* Nd2Cu(SO4)2(TeO3)2 (P-1): r2SCAN+U abs(ms) on Cu (SOC, no 4f moments) 0.75 Bohr magnetons
* lanthanum diselenide (P21/c), H in an interstitial position, optimal growth conditions for forming the defect: r2SCAN+rVV10 with HSE06 band edges formation energy (EF = Eg/2) 1.71 eV
* WTeSe (P63mc), carriers: holes: full matrix elements in PBEsol, on HSE06's bands μp (full-matrix-element calculation) 330 cm²/Vs
* Y3Al5O12 (Ia-3d), Cl migration by the interstitial mechanism, garnet, charge +1: r2SCAN meta-GGA E_mig for 3D diffusion 1.30 eV